First-principles data

DFT-HSE06 predicts that Y2TeSe2 in Pnma has a computed energy band gap of 0.97 eV.
SevenNet-0 (machine-learned potential) gives In3N2P in P3m1, No. 156 (+3% [11-20] uniaxial strain) a softest optical mode frequency at q = 0 (negative if unstable) of 20.23 1/cm.
DFT-HSE06 predicts that the phosphorus vacancy in InAl3P4 in P-43m, No. 215 has a PL FWHM (300 K, hole capture, initial charge 0) of 0.37 eV.
DFT-r2SCAN gives dicalcium germanide in Pnma, No. 62 (600 K) a lattice contribution to the thermal conductivity parallel to a of 0.98 W/mK, a κ_lat (b axis) of 1.1 W/mK and a κL along c of 0.98 W/mK.
r²SCAN+rVV10 predicts that a B1 LiH(100)/monoclinic NdS2(100) junction has an ideal work of separation of 0.298 J/m2, a shortest film–substrate distance of 2.84 Å and an interface dipole Δ of -0.354 eV.
DFT-r2SCAN predicts that Zr7Se in Fm-3m, No. 225 has a B0 of 91 GPa.
DFT-r2SCAN gives LaMnRuAs2 in I-4m2 a worst-axis resistivity scaling figure of merit ρ0 × λ of 41.2 ×10⁻¹⁶ Ω m².
DFT-HSE06 predicts that Li2NpBr6 in P-31c, No. 163 has a computed energy band gap of 3.16 eV.
r²SCAN+rVV10 gives Cs3TaSb8 in C2, No. 5 an E_form of -0.30 eV per atom.
DFT-r2SCAN predicts that YPd2Zn4 in P42/mnm, No. 136 has an Y 4d partial density of states at the Fermi level per eV per Y atom of 0.77, a Pd 4d partial density of states at the Fermi level per eV per Pd atom of 0.13 and a Zn 3d partial density of states at the Fermi level per eV per Zn atom of 0.007.
r²SCAN+rVV10 predicts that AuSH in Aem2, No. 39 has an avg. Bader charge (Au) of 0.13 e, an avg. Bader charge (H) of 0.08 e and an avg. Bader charge (S) of -0.21 e.
DFT-r2SCAN gives NbFe2B2 in I4/mmm, No. 139 an avg. Bader vol. (Nb) of 12.0 Å^3, an avg. Bader vol. (Fe) of 9.9 Å^3 and an avg. Bader vol. (B) of 9.2 Å^3.
HSE06+D3 gives ZrPt2S3Se3 in P3m1, No. 156 a lattice parameter a of 3.642 Å, a lattice constant c of 16.77 Å, a crystallographic density Dx of 7.019 g/cc and an average nearest-neighbor distance ⟨dNN⟩ of 2.481 Å.
r²SCAN+U predicts that LaPu2O6 in Cm has a 5d orbital population per La atom (occupied states) of 1.1, a band center ε_5d − E_VBM of occupied La states of -2.99 eV, a 4f orbital population per La atom (occupied states) of 0.2, a band center ε_4f − E_VBM of occupied La states of -1.80 eV, a 6d orbital population per Pu atom (occupied states) of 1.3 and a band center ε_6d − E_VBM of occupied Pu states of -3.48 eV.
r²SCAN+rVV10 with HSE06 band edges gives nitrogen substituting for selenium in MgCdSe2 in P3m1, No. 156 (1b site at fractional coordinates 1/3, 2/3, 0.11, optimal growth conditions for forming this defect) a charge-state +3 formation energy (EF at the VB maximum) of 2.86 eV, a charge-state +2 formation energy (EF at the VB maximum) of 2.92 eV, a charge-state 0 formation energy (EF at the VB maximum) of 3.13 eV and a charge-state -1 formation energy (EF at the VB maximum) of 3.51 eV.
r²SCAN+rVV10 gives Rb3Au3Sb2 (01-12) in R-3m, No. 166 (terminated by a half-occupied layer of RbAu over Rb, from the bulk band edges) an E_vac − E_CBM of 1.66 eV.
r²SCAN+rVV10 shifted to the HSE06 gap gives chalcopyrite ZnGeSb2 an ordinary-ray index of refraction at a wavelength of 589 nm of 4.19 and a nc(589 nm) of 3.58.
DFT-HSE06 predicts that ZnIn3PTe4 in P1 has an E_form of -0.46 eV per atom.
r²SCAN+rVV10 predicts that the neutral cadmium vacancy in Cd2Zn3I8 in P21/m, No. 11 has a vacancy-induced change in total magnetic moment of 0.00 μ_B.
HSE06 with spin–orbit coupling gives holes in Ca3MgO4 in Cmmm a highest power factor normalised by the relaxation time at 300 K of 17 ×10¹⁰ W/(m K² s), a highest power factor normalised by the relaxation time at 600 K of 46 ×10¹⁰ W/(m K² s) and a highest power factor normalised by the relaxation time at 900 K of 69 ×10¹⁰ W/(m K² s).
DFT (LDA) gives MgZr3 in I4/mmm, No. 139 (-1.5% biaxial strain parallel to (001)) (remark: doubtful: the average over energy may be far from the value at the Fermi level itself, and can even change the other way) a mean density of states in a window of roughly ±0.2 eV centred on EF of 0.822 states/eV per atom.
DFT-r2SCAN predicts that Ti4Sb2N in I4/mmm, No. 139 has a magnetization M of 0.05 μ_B/atom.
DFT-r2SCAN predicts that aluminum phosphate in P21, No. 4 has a B0 of 17 GPa. In experiments on AlPO4 (berlinite, P3121), the bulk modulus is 36 GPa (single crystal, isothermal, pressure derivative assumed 4, static compression).
r²SCAN with spin–orbit coupling gives electrons in CaSn2O5 in Cmcm a highest power factor normalised by the relaxation time at 300 K of 2.3 ×10¹⁰ W/(m K² s), a highest power factor normalised by the relaxation time at 600 K of 6.3 ×10¹⁰ W/(m K² s) and a highest power factor normalised by the relaxation time at 900 K of 11 ×10¹⁰ W/(m K² s).